Simulation summary

At the r2SCAN+rVV10 level, tetragonal Al5AuTe8 [#111] shows a distance to the next valence band of 0.00 eV.

At the r²SCAN level, orthorhombic Zr2BeSrN4 [#63] shows a distance to the next valence band of 0.00 eV.

According to r²SCAN, tetragonal SnZnK2O4 [#82] has a distance to the next valence band of 0.42 eV.

At the r²SCAN level, cubic Cs2MgFeC6N6 [#225] shows a distance to the next valence band of 0.00 eV.